1. Ba4PtGa3 in Pmm2: r2SCAN energy above the hull (EAH) 44 meV per atom, cohesive energy 3.36 eV/atom, N(E_F) 0.98 per eV per atom, γ_bare 18.48 mJ/(mol K²), density ρ 5.88 g/cc, formation energy per atom including spin-orbit coupling -0.560 eV/atom
2. calcite-type GaBO3 in #167: r2SCAN, harmonic, at constant volume C_V(298 K) from r2SCAN harmonic phonons 75.0 J/(mol K)
3. La2Mg3Ag in #25: r2SCAN energy above the hull (EAH) 64 meV per atom, cohesive energy 2.79 eV/atom, N(E_F) 0.72 per eV per atom, γ_bare 10.26 mJ/(mol K²), density ρ 4.69 g/cc
4. CaZnS2 in #31: r2SCAN+rVV10, harmonic, at constant volume C_V(298 K) from r2SCAN harmonic phonons 91.6 J/(mol K)
5. Ag2Fe2TiSe6 in #162: PBEsol+DMFT electronic heat capacity coefficient 33.30 mJ/(mol K²)
6. Sc3ZnIn2 in #123: r2SCAN energy above the hull (EAH) 7 meV per atom, cohesive energy 3.56 eV/atom, N(E_F) 0.47 per eV per atom, γ_bare 6.60 mJ/(mol K²), density ρ 5.67 g/cc
7. Nb2SnC MAX phase: r2SCAN, quasi-harmonic to first order, at constant pressure, with the electrons' part, if any r2SCAN-calculated heat capacity Cp at 300 K 87.2 J/(mol K)
8. HfZr2NiCu2Al3 in Amm2: r2SCAN energy above the hull (EAH) 0.0 meV per atom, cohesive energy 5.11 eV/atom, N(E_F) 0.44 per eV per atom, γ_bare 9.36 mJ/(mol K²), density ρ 7.19 g/cc, formation energy per atom including spin-orbit coupling -0.562 eV/atom